Computed values

When CuAu-I Al₀.₅Ga₀.₅As is calculated with GFN1-xTB (tight binding), the cell volume V (4 atoms) is 91.12 Å³.
When BaSr₂TiWO₈ (space group R3m) is calculated with PET-OMAD-S (machine-learned potential), the volume of the conventional unit cell (hexagonal axes, 39 atoms) is 605.8 Å³ and the volume per atom is 15.53 Å³.
We ran r2SCAN+rVV10+SOC on Sr₂PtZn (space group R3m) and found that its unit cell volume (hexagonal axes) is 389.7 Å³ and its number of atoms in the cell is 12.
When KEuSiS₄ (space group P2₁) is calculated with HSE06+D3, the conventional cell volume (14 atoms) is 330.8 Å³ and the volume per atom is 23.63 Å³.
We ran r2SCAN on ordered Sr₀.₅Ca₀.₅CoN (space group Pmmm) and found that its volume of the conventional unit cell is 96.90 Å³ and its number of atoms in the cell is 6.
We ran r2SCAN+rVV10 on C₉H₁₀ (space group P2₁/c) and found that its volume of the conventional unit cell (Z = 4) is 655.1 Å³.
We ran r2SCAN+U on BaNi₂HfO₆ (space group P1) and found that its cell volume V is 964.8 Å³, its number of formula units Z is 8 and its volume per atom is 12.06 Å³.
We ran PBEsol on K2AgI3 (space group P-3m1) and found that its unit cell volume (6 atoms) is 218.3 Å³.